Computed values

orthorhombic InN5Sc4 (Immm) / PET-MAD-S 1.6 (machine-learned potential) / conventional cell volume: 231.1 Å³ / number of formula units Z: 2